Calculated properties

At the DFT (r2SCAN) level, Zr2TiNi2Pd2As4 (space group Pm) shows a volume of the conventional unit cell of 183.6 Å³ and a number of atoms in the cell of 11.

At the DFT (r2SCAN) level, MoRuSi (space group Pnma) shows a volume of the conventional unit cell (Z = 4) of 167.2 Å³.